Simulation summary

We ran LDA on RbNaPb2Sb2 in Cm and found that its cell volume (12 atoms) is 402.1 Å³.
When the thallium niobium fluoride TlNbF₆ in #148 is calculated with r²SCAN, the cell volume (hexagonal axes) is 388.8 Å³, the number of formula units Z is 3 and the volume per atom is 16.20 Å³.
We ran TM on AlB₄As₅ in #160 and found that its cell volume (hexagonal axes, 30 atoms) is 452.6 Å³.
When Ga4AlBP4Sb2 in Cm is calculated with PBEsol, the cell volume (24 atoms) is 502.5 Å³.
We ran r²SCAN on HfBi in P4/nmm and found that its cell volume (4 atoms) is 109.6 Å³.
We ran PET-OMAD-S (machine-learned potential) on the cesium potassium lead bromide CsKPb₂Br₆ in #123 and found that its cell volume is 403.0 Å³ and its number of formula units Z is 1.
When zincblende NiC is calculated with r2SCAN+rVV10, the cell volume (Z = 4) is 79.44 Å³ and the volume per atom is 9.930 Å³.
When the lithium silver lutetium telluride Li₃AgLu₄Te₈ in #164 is calculated with PBEsol, the cell volume (16 atoms) is 422.4 Å³ and the volume per atom is 26.40 Å³.
We ran r²SCAN on Ti₂GeO₆ in #162 and found that its cell volume (Z = 1) is 87.75 Å³ and its volume per atom is 9.750 Å³.
We ran r2SCAN+rVV10 on Pb₂HgO₂Cl₂ in #12 and found that its cell volume (14 atoms) is 301.0 Å³.
When intermetallic Sr₅EuMg₂Ag₄ in #139 is calculated with SevenNet-l3i5 (machine-learned potential), the cell volume is 789.4 Å³ and the number of atoms in the cell is 24.
When the niobium molybdenum germanide NbMo₂Ge in #131 is calculated with r²SCAN, the cell volume (Z = 2) is 124.7 Å³.